When CsZnCrSe₃ in P2₁/m is calculated with r2SCAN+SOC, the magnetic anisotropy constant K is 0.029 MJ/m³, the MAE is 0.029 meV per magnetic atom and the spin contribution to the magnetization is 0.22 T.

We ran r2SCAN+SOC on Ni₇Pt₃ in Pmm2 and found that its magnetic anisotropy constant K is 1.33 MJ/m³, its MAE is 0.14 meV per magnetic atom, its magnetocrystalline anisotropy field μ₀H_A is 5.3 T, its magnetic hardness parameter √(K/(μ₀M_s²)) is 2.06, its upper limit of the energy product is 79 kJ/m³ and its spin contribution to the magnetization is 0.63 T.

We ran r2SCAN+SOC on LaMnCuGe₂ in I4̄m2 and found that its magnetic anisotropy constant K is -0.39 MJ/m³, its MAE is -0.23 meV per magnetic atom and its spin contribution to the magnetization is 0.49 T.

We ran r2SCAN+SOC on V2RuRh in C2/m and found that its magnetic anisotropy constant K is 0.020 MJ/m³ and its MAE is 0.0034 meV per magnetic atom.

When BaZnF₆ in R3̄m is calculated with r2SCAN+SOC, the magnetic anisotropy constant K is -0.012 MJ/m³ and the MAE is -0.0087 meV per magnetic atom.

We ran r2SCAN+SOC on Fe₅CoSi₂ in P4̄m2 and found that its magnetic anisotropy constant K is -0.019 MJ/m³, its MAE is -0.0018 meV per magnetic atom and its spin contribution to the magnetization is 1.61 T.

When FeMoTe₂ in P3m1 is calculated with r2SCAN+SOC, the magnetic anisotropy constant K is 1.14 MJ/m³ and the MAE is 0.66 meV per magnetic atom.

We ran r2SCAN+SOC on Fe₂Pt₈Al in C2/m and found that its magnetic anisotropy constant K is 2.97 MJ/m³, its MAE is 1.5 meV per magnetic atom, its magnetocrystalline anisotropy field μ₀H_A is 12 T, its magnetic hardness parameter √(K/(μ₀M_s²)) is 3.18, its upper limit of the energy product is 73 kJ/m³ and its spin contribution to the magnetization is 0.61 T.

We ran r2SCAN+SOC on Cs₃MnF₇ in P4/mbm and found that its magnetic anisotropy constant K is -0.015 MJ/m³, its MAE is -0.020 meV per magnetic atom and its spin contribution to the magnetization is 0.16 T.

We ran r2SCAN+SOC on MgMn₂Si₄O₁₂ in C2 and found that its magnetic anisotropy constant K is 1.10 MJ/m³ and its MAE is 0.71 meV per magnetic atom.

We ran r2SCAN+SOC on AgMgF₆ in P1̄ and found that its magnetic anisotropy constant K is 0.36 MJ/m³ and its MAE is 0.22 meV per magnetic atom.

We ran r2SCAN+SOC on CaFeSi2O6 in C2/c and found that its magnetic anisotropy constant K is 0.17 MJ/m³ and its MAE is 0.12 meV per magnetic atom.

When K₂NaCrCl₆ in Fm3̄m is calculated with r2SCAN+SOC, the magnetic anisotropy constant K is -0.0044 MJ/m³ and the MAE is -0.0069 meV per magnetic atom.

When Cr₂Pd₉Au in P4/mmm is calculated with r2SCAN+SOC, the magnetic anisotropy constant K is -0.50 MJ/m³ and the MAE is -0.28 meV per magnetic atom.

When MnGa2Se4 in P-42m is calculated with r2SCAN+SOC, the magnetic anisotropy constant K is -0.11 MJ/m³ and the MAE is -0.11 meV per magnetic atom.

We ran r2SCAN+SOC on NiPdCu in I4mm and found that its magnetic anisotropy constant K is 0.64 MJ/m³, its MAE is 0.15 meV per magnetic atom, its magnetocrystalline anisotropy field μ₀H_A is 5.5 T, its magnetic hardness parameter √(K/(μ₀M_s²)) is 3.07, its upper limit of the energy product is 17 kJ/m³ and its spin contribution to the magnetization is 0.29 T.